## orthorhombic AgBiSCl2 [Cmcm], antisite bismuth on the silver sublattice (Bi(Ag))
r2SCAN with HSE06 band edges results
remark: further charges may be stable
(+/2+) CTL above the VBM: 1.69 eV
(+/2+) CTL below the CBM: 0.28 eV

## tetragonal Sc5RhIn4 [P4/mmm]
r²SCAN results
remark: metallic, and in good metals electrons carry most of the heat
ratio of bulk to shear moduli (K/G): 1.93
P-wave velocity VP: 4.69 km s⁻¹
transverse elastic wave velocity vt: 2.59 km s⁻¹
average acoustic velocity: 2.89 km s⁻¹
Debye temperature θD: 311 K
κ_min: 0.72 W/m-K

## hexagonal Y3NiAl3Ge2 [P-62m]
r²SCAN results
imaginary part of the interband dielectric function at 3 eV: 17
imaginary part of the interband dielectric function at 5 eV: 8.4

## monoclinic LaTiNbO6 [C2], electrons
r2SCAN with spin–orbit coupling results
remark: The electrons are so heavy that they may hop rather than move in bands, which the calculation assumes
S at carrier concentration 1e+18 cm⁻³ and T = 900 K: -843 μV K⁻¹
S at carrier concentration 1e+19 cm⁻³ and T = 900 K: -645 μV K⁻¹
S at carrier concentration 1e+20 cm⁻³ and T = 900 K: -446 μV K⁻¹
S at carrier concentration 1e+21 cm⁻³ and T = 900 K: -249 μV K⁻¹